1. Na3Bi2UTe6 (C2/m): r2SCAN+rVV10 m*_h,b 17 m0, hole effective mass along a 27 m0
2. calcium tungsten oxide (CaWO4) (I4_1/a, tetragonal), Ca_W defect: DD-RSH-CAM (remark: further charges may be stable) (+4/+2) transition level above the valence band 2.05 eV, (+4/+2) transition level below the conduction band 5.29 eV, (+2/+1) double donor level above the valence band 2.50 eV, (+2/+1) double donor level below the conduction band 4.84 eV, (+1/0) donor level above the valence band 2.95 eV, (+1/0) donor level below the conduction band 4.39 eV
3. CaBe2N2 (I4/mcm, tetragonal), V_N^{0} defect, nitrogen-rich environment: r²SCAN ΔE_f 4.3 eV
4. BaNiSi3 (I4mm): r²SCAN unscreened intraband plasma energy 4.56 eV, minimum unscreened ħω_p over polarizations 3.29 eV, lowest bulk plasmon energy 13.72 eV, solar absorptivity of the opaque material 43 %, T_lum (film thickness 10 nm) 25 %, bandwidth of hyperbolic dispersion 0.00 eV
5. Cs2LaF5(110) surface (Pnma, orthorhombic): r²SCAN surface energy per unit area 0.3 J m⁻²
6. Mg3Si9B36C (R3m): r²SCAN net magnetic moment μ 0.0 Bohr magnetons per atom
7. CaAu9Bi2 (P6_3/mmc, hexagonal): r²SCAN density of states at the Fermi level 0.31 per eV per atom
8. YNi5Ga7 (Imm2, orthorhombic): r²SCAN ρλ figure of merit along the worst transport axis 40.0 ×10⁻¹⁶ Ω m²
9. monolayer MoS2 channel with an a-Mg0.7Al0.3O1.15 dielectric: dielectric-dependent PBE0 (remark: a learned potential made the glass; this method failed its lab check) calculated energy gap of the insulator 6.147 eV
10. TlCoO2 (Cmc21): r²SCAN crystal density 6.74 g/cm^3, energy relative to competing phases 99 meV atom⁻¹, atomization energy per atom 4.11 eV atom⁻¹
11. Sm2Rh3Zn (R-3m), (01-12) surface: RPBE (remark: on (01−12), next to Rh and Sm) RPBE energy barrier for N2 dissociation from the molecularly adsorbed state 1.90 eV, RPBE energy barrier for dissociative chemisorption of N2(g) 1.23 eV, RPBE transition-state energy for N2 dissociation 1.232 eV
12. Zn2NiAsO6 (C2/c): r2SCAN+U and HSE06 ε_s 12
13. TiW31 (Fm-3m, cubic): r²SCAN volume per atom 16 Å^3/atom
14. ScRuZn2 (I4/mmm, tetragonal): r²SCAN real permittivity ε′ at 633 nm 17, imaginary part of the relative permittivity at 633 nm 15
15. Mg3WO6 (R-3): r²SCAN incompressibility 146 GPa
16. cadmium metastannate (CdSnO3) (R-3c, rhombohedral): GGA-PBEsol ΔH_f -1.5 eV atom⁻¹